First-principles data

ZnSnN2 (P-6m2), neutral Sn interstitial, 32-atom cell
functional: DFT-PBE
maximum host-atom displacement Δr_max: 1.882 Å